| Compound | Space group | Case | Functional | Unpaired electrons (charge 0) | Unpaired electrons (charge -1) |
|---|---|---|---|---|---|
| Sr2AlGeP | P21/m | C on P's site | r2SCAN+rVV10 with HSE06 band edges | 1 | 0.00 |